Crystal & Symmetry & Case & Method & Result & measured \\
\hline
FeSn₂ with 2/8 substitution of Fe atoms by Ag and 6/16 substitution of Sn atoms by In & - & - & r2SCAN & volumetric change from elements to compound -9.67 %; formation energy (E_form) 0.0630 eV/atom; energy relative to competing phases 0.0740 eV/atom & - \\
YAuGa6 & P4/mmm & element: Y & r²SCAN, harmonic & ratio of upper to lower edge energy of the lowest-energy phonon gap with the r2SCAN meta-GGA (taken as 1 if gapless) 1.28; phonon zero-point energy computed with the r2SCAN functional 23.5 meV atom⁻¹; r2SCAN vibrational entropy at 298 K 337.6 J/(mol K); average vibrational frequency of Y (r2SCAN) 59 cm-1; mean force constant of Y (r2SCAN) 21 N/m; one-dimensional root-mean-square displacement of yttrium at 0 K from r2SCAN 0.0598 Å & - \\
Li₂BaMg(PO₄)₂ & #147 & - & r2SCAN & C_v(50 K) 27 J/(mol K); C_v(100 K) 88 J/(mol K); C_v(200 K) 181 J/(mol K); C_v(298 K) 235 J/(mol K); C_v(600 K) 307 J/(mol K); C_v(1000 K) 332 J/(mol K) & - \\
zinc-blende InN & - & - & r2SCAN & phonon entropy at 50 K 4.2 J/(mol K); phonon entropy at 100 K 14.0 J/(mol K); phonon entropy at 200 K 31.0 J/(mol K); phonon entropy at 298 K 45.0 J/(mol K); phonon entropy at 600 K 75.4 J/(mol K); phonon entropy at 1000 K 99.8 J/(mol K) & InN (hexagonal, P63mc): standard entropy = 43.5 J/(mol K) (298 K) \\
Pt₈Ga₇Sn₈Sb & #216 & - & r²SCAN, harmonic, at constant volume & r²SCAN-calculated harmonic lattice heat capacity C_v at 298 K 578 J/(mol K) & - \\
ZrAgGaAl & #47 & - & r2SCAN & formation energy relative to the convex hull 82 meV atom⁻¹; cohesion energy 4.15 eV per atom; N(E_F) 0.33 per eV per atom; bare electronic specific heat coefficient γ 3.08 mJ/(mol K²); crystal density 7.00 g/cm³ & - \\
NbCo4Ti5 & P4/mmm & on the lattice of NbCo4Al5 & PBEsol+DMFT & coefficient of the T-linear term in the electronic heat capacity 31.77 mJ/(mol K²) & - \\
Sn3TeSe2 & P-3m1 & - & r²SCAN+rVV10 & formation energy relative to the convex hull 34 meV atom⁻¹; cohesion energy 3.43 eV per atom; N(E_F) 0.009 per eV per atom; bare electronic specific heat coefficient γ 0.12 mJ/(mol K²); crystal density 6.28 g/cm³; energy of formation including the spin-orbit interaction -0.368 eV per atom & - \\
TaOI₂ & #12 & - & r²SCAN+rVV10 & phonon entropy at 50 K 21.2 J/(mol K); phonon entropy at 100 K 55.6 J/(mol K); phonon entropy at 200 K 108.0 J/(mol K); phonon entropy at 298 K 142.8 J/(mol K); phonon entropy at 600 K 208.8 J/(mol K); phonon entropy at 1000 K 258.8 J/(mol K) & - \\
Au₂Ga₂Bi & #139 & - & r2SCAN & formation energy relative to the convex hull 97 meV atom⁻¹; cohesion energy 3.04 eV per atom; N(E_F) 0.37 per eV per atom; bare electronic specific heat coefficient γ 4.40 mJ/(mol K²); crystal density 12.12 g/cm³; energy of formation including the spin-orbit interaction -0.081 eV per atom & - \\
Cr₃NiN & #115 & on the lattice of Cr3PtN & PBEsol+DMFT & coefficient of the T-linear term in the electronic heat capacity 31.850 mJ/(mol K²) & - \\
Ca₃GdAgPd₁₁O₁₆ & #8 & - & r²SCAN, harmonic & ratio of upper to lower edge energy of the lowest-energy phonon gap with the r2SCAN meta-GGA (taken as 1 if gapless) 1.08; phonon zero-point energy computed with the r2SCAN functional 57.9 meV atom⁻¹; r2SCAN vibrational entropy at 298 K 704 J/(mol K) & - \\
Ta₂PdTe₆ & #12 & - & r²SCAN+rVV10 & cohesion energy 4.41 eV per atom; N(E_F) 0.27 per eV per atom; bare electronic specific heat coefficient γ 5.76 mJ/(mol K²); crystal density 8.27 g/cm³; energy of formation including the spin-orbit interaction -0.383 eV per atom & - \\
MoPt2-type VPt₂ & #71 & - & r2SCAN & C_v(50 K) 22.8 J/(mol K); C_v(100 K) 50.1 J/(mol K); C_v(200 K) 66.9 J/(mol K); C_v(298 K) 71.1 J/(mol K); C_v(600 K) 73.8 J/(mol K); C_v(1000 K) 74.4 J/(mol K) & - \\
BaGaCr₂O₈ & #147 & - & r²SCAN+U & formation energy relative to the convex hull 93 meV atom⁻¹; N(E_F) 0.38 per eV per atom; bare electronic specific heat coefficient γ 10.8 mJ/(mol K²); crystal density 4.30 g/cm³ & - \\
YMgGa₃ & #63 & - & r2SCAN & formation energy relative to the convex hull 6 meV atom⁻¹; cohesion energy 3.40 eV per atom; N(E_F) 0.37 per eV per atom; bare electronic specific heat coefficient γ 4.30 mJ/(mol K²); crystal density 5.21 g/cm³ & - \\
CsCeS₂ & #166 & - & r²SCAN+rVV10 & C_v(50 K) 38.8 J/(mol K); C_v(100 K) 70.0 J/(mol K); C_v(200 K) 90.0 J/(mol K); C_v(298 K) 95.2 J/(mol K); C_v(600 K) 98.4 J/(mol K); C_v(1000 K) 99.2 J/(mol K) & - \\
HfTaMn2Ir2Al2 & P-4m2 & - & r2SCAN & formation energy relative to the convex hull 64 meV atom⁻¹; cohesion energy 5.90 eV per atom; N(E_F) 0.51 per eV per atom; bare electronic specific heat coefficient γ 9.68 mJ/(mol K²); crystal density 12.32 g/cm³; energy of formation including the spin-orbit interaction -0.630 eV per atom & - \\
Bi₂ScAlO₆ & #146 & - & PET-OMAD-S (machine-learned potential) & average linear CTE at 300 K 7.795 ppm/°C; Grüneisen parameter at 300 K 0.977; heat capacity at constant pressure (300 K) 201.7 J/(mol K); S_298.15 223.9 J/(mol K) & - \\
SrPdC4 & P6/mmm & - & r²SCAN, harmonic & ratio of upper to lower edge energy of the lowest-energy phonon gap with the r2SCAN meta-GGA (taken as 1 if gapless) 1; phonon zero-point energy computed with the r2SCAN functional 117.3 meV atom⁻¹; r2SCAN vibrational entropy at 298 K 127.2 J/(mol K) & - \\
BaLaPd₂As₂ & #164 & - & r2SCAN & formation energy relative to the convex hull 0.0 meV atom⁻¹; cohesion energy 4.58 eV per atom; N(E_F) 0.26 per eV per atom; bare electronic specific heat coefficient γ 3.66 mJ/(mol K²); crystal density 7.27 g/cm³ & - \\
Hf4InC2S & P-6m2 & - & r2SCAN & formation energy relative to the convex hull 0.0 meV atom⁻¹; cohesion energy 6.91 eV per atom; N(E_F) 0.18 per eV per atom; bare electronic specific heat coefficient γ 3.28 mJ/(mol K²); crystal density 11.32 g/cm³; energy of formation including the spin-orbit interaction -1.159 eV per atom & - \\
NiPo₂ & #164 & - & r²SCAN+rVV10 & formation energy relative to the convex hull 0.0 meV atom⁻¹; cohesion energy 3.36 eV per atom; N(E_F) 0.56 per eV per atom; bare electronic specific heat coefficient γ 3.99 mJ/(mol K²); crystal density 10.45 g/cm³; energy of formation including the spin-orbit interaction -0.048 eV per atom & - \\
V₃Ru₄Zn & #47 & - & r2SCAN & formation energy relative to the convex hull 45 meV atom⁻¹; cohesion energy 5.41 eV per atom; N(E_F) 0.61 per eV per atom; bare electronic specific heat coefficient γ 11.60 mJ/(mol K²); crystal density 9.70 g/cm³ & - \\